monoclinic Ba5Sb2O2 [C2/m, No. 12] / r²SCAN+rVV10 / nearest-neighbour Ba–O distance: 2.50 Å / nearest-neighbour Ba–Sb distance: 3.45 Å